In experiments on Cl1 F1 Pb1 (P4/nmm), the refractive index is 2.15 (single crystal, at 420 nm). With HSE06, of the electrons alone, at long wavelengths, we obtain for Cl1 F1 Pb1 (#62) a birefringence of 0.024 and a n of 1.979.
Experiment gives Rb2SiF6 (Fm-3m) a refractive index of 1.3534 (at 589 nm). Calculations on Rb2SiF6 (Fm-3m) with r2SCAN, of the electrons alone, at long wavelengths yield a birefringence of 0.000 and a n of 1.385.